Simulation summary

r²SCAN+rVV10 run on BiSbTe3 (R3m) finished: exfoliation energy = 19.7 meV/Å^2, monolayer ionization potential = 5.299 eV, areal magnetization of an isolated monolayer = 0 μB per nm², theoretical smallest direct bandgap minus fundamental bandgap of an isolated layer = 0.17 eV, theoretical bandgap difference ΔE_g (isolated layer minus bulk crystal) = 0.53 eV